Simulation summary

| Formula | Space group | System | Functional | Calculated band gap [eV] |
|---|---|---|---|---|
| InAl4NAs4 | R3m | on the lattice of InGa4NAs4 | LDA | 0.00 |
| In4Te2Se | Pnnm | - | r2SCAN+rVV10 | 0.21 |